First-principles data

Formula, Space group, Method, Remark, Result
rhombohedral TbRbO2, R-3m, r²SCAN, -, electron mass (in the ab plane) 0.57 m_e; electron mass (along c) 0.63 m_e
"β-Ga2O3–β-(AlxGa1−x)2O3 (x = 0.625) heterointerface, strained to β-Al0.5Ga1.5O3 (010)", -, a dielectric-dependent hybrid with spin–orbit coupling, this method failed a lab check: barrier for holes, hole barrier from the first layer into the second 0.0414 eV
monoclinic SnRbBr2F, P21/m, r2SCAN+rVV10, -, energy above hull 0.0 meV/atom; cohesive energy 3.45 eV/atom; density 4.52 g/cm³; formation energy with spin-orbit coupling -1.809 eV/atom
Zn4RhNi, I4/mmm, HSE06, -, lowest optical phonon at the zone centre (negative if imaginary) 46.69 cm⁻¹
trigonal Zr6N, P-31m, r²SCAN, without LO-TO splitting, top optical phonon 484 cm⁻¹
Pd4S, P-421c, r²SCAN, -, rms displacement along one axis at 298 K (Pd) 0.090 Å; rms displacement along one axis at 298 K (S) 0.087 Å
Hf6Nb2MoIn3, Cmmm, optPBE-vdW, -, volume 20.9 Å³ per atom
amorphous Sn0.6Sc0.4O1.8 on 4H-SiC, -, r2SCAN with hybrid band edges, a learned potential made the glass; this method failed a lab check: barrier for electrons, electron barrier -1.158 eV